With r2SCAN, we obtain for YTh6C (space group R3m) a density of 10.49 g/cm³ and a cohesive energy per atom of 6.01 eV/atom.
Calculations on Mn3Fe2IrPt4 (space group P4/mmm) with PBE yield a density of 14.60 g/cm³, an energy relative to competing phases of 7 meV/atom, a cohesive energy per atom of 5.44 eV/atom and a Fermi-level density of states of 0.58 per eV per atom.
With r2SCAN+rVV10, we obtain for Tl3PaS4 (space group I-43m) a density of 7.17 g/cm³, an energy relative to competing phases of 209 meV/atom and a cohesive energy per atom of 4.11 eV/atom.
With r2SCAN, we obtain for alpha-LiGaO2 a density of 5.13 g/cm³, an energy relative to competing phases of 38 meV/atom and a cohesive energy per atom of 4.70 eV/atom. When LiGaO2 (orthorhombic, Pna21) is measured, the density is 4.175 g/cm³.
With r2SCAN+rVV10, we obtain for HgReCl6 (space group R3) a density of 4.84 g/cm³, an energy relative to competing phases of -18 meV/atom and a cohesive energy per atom of 2.97 eV/atom.
With r2SCAN, we obtain for ordered Na0.875Li0.125 (space group Fm-3m) a density of 0.98 g/cm³, an energy relative to competing phases of 17 meV/atom, a cohesive energy per atom of 1.12 eV/atom and a Fermi-level density of states of 0.46 per eV per atom.
Calculations on RbVWBr6 (space group P312) with r2SCAN+U+rVV10 yield a density of 4.39 g/cm³ and an energy relative to competing phases of 26 meV/atom.
Calculations on SrSeO3 (space group P21/c) with PBE yield a density of 4.25 g/cm³ and a cohesive energy per atom of 4.61 eV/atom.
Calculations on Ca2LaFe3O8 (space group Pmc21) with r2SCAN+U yield a density of 4.94 g/cm³ and an energy relative to competing phases of -3 meV/atom.
With r2SCAN, we obtain for Yb2ScTaO6 (space group P21/c) a density of 9.11 g/cm³, an energy relative to competing phases of 13 meV/atom and a cohesive energy per atom of 6.79 eV/atom.
With r2SCAN, we obtain for HfRu2Si2 (space group I4/mmm) a density of 9.47 g/cm³, a cohesive energy per atom of 6.44 eV/atom and a Fermi-level density of states of 0.29 per eV per atom.
With PBE, we obtain for CaLuIr2 (space group Fm-3m) a density of 12.95 g/cm³, an energy relative to competing phases of 160 meV/atom, a cohesive energy per atom of 5.67 eV/atom and a Fermi-level density of states of 0.41 per eV per atom.
Calculations on CsSmO2 (space group P63/mmc) with PBE yield a density of 6.57 g/cm³ and an energy relative to competing phases of -30 meV/atom.
With PBEsol, we obtain for Zr3Ti3PtBi2 (space group P-62m) a density of 9.40 g/cm³ and a Fermi-level density of states of 0.88 per eV per atom.
Calculations on Ta2B (space group P-3m1) with PBEsol yield a density of 14.47 g/cm³, a mean distance to the closest neighbouring atom of 2.237 Å, an a of 3.145 Å, a c of 4.994 Å and an average of the 6 shortest interatomic distances from the B site of 2.237 Å. Measurements on Ta2B (I4/mcm) find a density of 15.24 g/cm³ (X-ray density).
With r2SCAN, we obtain for VMo2P (space group P42/mmc) a density of 8.35 g/cm³, an energy relative to competing phases of 135 meV/atom, a cohesive energy per atom of 5.21 eV/atom and a Fermi-level density of states of 0.48 per eV per atom.
With r2SCAN, we obtain for Ba3Zn2Ga3Si (space group P-6m2) a density of 5.14 g/cm³, an energy relative to competing phases of 65 meV/atom, a cohesive energy per atom of 2.89 eV/atom and a Fermi-level density of states of 0.79 per eV per atom.
Calculations on Na2TeI6 (space group P-31c) with r2SCAN+rVV10 yield a density of 4.49 g/cm³, an energy relative to competing phases of -4 meV/atom and a cohesive energy per atom of 2.23 eV/atom.
With rev-vdW-DF2, we obtain for GeYSb3Te7 (space group P3m1) a density of 6.148 g/cm³, a mean distance to the closest neighbouring atom of 3.015 Å, an a of 4.301 Å, a c of 23.95 Å and an average of the 6 shortest interatomic distances from the Y site of 3.074 Å.
Calculations on Li6MgO4 (space group R-3m) with r2SCAN yield a density of 2.41 g/cm³ and a cohesive energy per atom of 4.19 eV/atom.
Calculations on Cs5PtAu3 (space group Cmcm) with r2SCAN yield a density of 6.33 g/cm³, an energy relative to competing phases of 75 meV/atom and a cohesive energy per atom of 2.38 eV/atom.
Calculations on CdTe (space group P4/nmm) with r2SCAN+rVV10 yield a density of 6.41 g/cm³, an energy relative to competing phases of 112 meV/atom and a cohesive energy per atom of 2.32 eV/atom. When CdTe (F-43m) is measured, the cohesive energy is 2.06 eV per atom (heats of formation). When CdTe (sphalerite, F-43m) is measured, the density is 5.8569 g/cm³ (298 K, X-ray density).
Calculations on HfGa2 (space group P6/mmm) with PBEsol (remark: doubtful: the k-mesh, or the interpolation on it, may be too coarse) yield a density of 10.50 g/cm³, a mean distance to the closest neighbouring atom of 2.594 Å, an a of 4.202 Å, a c of 3.289 Å and an average of the 3 shortest interatomic distances from the Ga site of 2.426 Å.
Calculations on KZnAs (space group P63/mmc) with r2SCAN yield a density of 3.78 g/cm³.